Calculated properties

formula  space group  functional  result
Ce1 N5 Pa4  R3̄m  r2SCAN  unit cell volume (hexagonal axes, 30 atoms) 459.3 Å³
Ag1 As3 Si2  Cc  PET-OMAD-S (machine-learned potential)  unit cell volume 528.9 Å³; number of formula units Z 4; volume per atom 22.04 Å³
Cd3HgTe4  Cm  PBEsol  unit cell volume 549.4 Å³; number of formula units Z 2
ScFeC2  Amm2  LDA  unit-cell volume (Z = 2) 79.52 Å³; volume per atom 9.941 Å³
thortveitite (Sc2Si2O7)  C2/m  SevenNet-l3i5 (machine-learned potential)  unit cell volume (Z = 2) 260.2 Å³
Ag1 Ti2  I4/mmm  PBEsol  volume of the conventional unit cell 99.59 Å³; number of formula units Z 2
arsenopyrite-type RuAsS  -  HSE06  volume of the unit cell 190.8 Å³; number of atoms in the cell 12
Ag10 Hf1 Ti1  I4/mmm  mBEEF  cell volume (24 atoms) 421.7 Å³
Pb1 Pt2 Sn1  P6̄m2  PBEsol  volume of the unit cell 83.68 Å³; number of formula units Z 1; volume per atom 20.92 Å³
C₆H₁₆O₄P₂  P1̄  rVV10  unit cell volume (Z = 1) 245.1 Å³
Ga1 In1 N2  Cm  GFN1-xTB (tight binding)  conventional cell volume 238.8 Å³; number of atoms in the cell 16
Ag1 P1 Pd5  P4/mmm  PET-OMat-S (machine-learned potential)  cell volume V (7 atoms) 109.4 Å³; volume per atom 15.63 Å³
S2 Sn1 Zn1  R3m  LDA  conventional cell volume (hexagonal axes) 274.9 Å³; number of formula units Z 3; volume per atom 22.91 Å³
Ag1 Mo1 Ru5 W1  Amm2  r2SCAN+SOC  volume of the unit cell 229.2 Å³; number of formula units Z 2; volume per atom 14.33 Å³
Co2 I1 Li1 O6  R3  PBEsol  unit cell volume (hexagonal axes, Z = 3) 290.2 Å³
ScPdPtAg  Pmmm  r2SCAN  unit cell volume (4 atoms) 65.16 Å³